Simulation summary

PBEsol run on Nb4ZrB6 (space group Cmmm) finished: cell volume = 239.1 Å³, number of formula units Z = 2, volume per atom = 10.87 Å³
PET-OMat-S (machine-learned potential) run on monoclinic Pb3 Se2 Te1 (space group C2/m, No. 12) finished: cell volume = 763.3 Å³, number of formula units Z = 4
r²SCAN+D4 run on TiMo3Te8 (space group P-3m1) finished: cell volume = 629.3 Å³, number of formula units Z = 2
HSE06 run on rhombohedral Ba1 Bi1 Ca1 O6 Ta1 (space group R3, No. 146) finished: cell volume (hexagonal axes, 30 atoms) = 450.9 Å³